Calculated properties

Rb₂AgFeCl₆ (#225)
functional: r2SCAN+rVV10
unit-cell volume (40 atoms): 1018 Å³

(BF₃)(PF₃) (#4)
functional: r2SCAN+rVV10
unit-cell volume (80 atoms): 1146 Å³